| compound | space group | method | electronic heat capacity coefficient γ [mJ/(mol K²)] |
|---|---|---|---|
| Ti₃VCN | No. 44 | PBEsol+DMFT | 10.512 |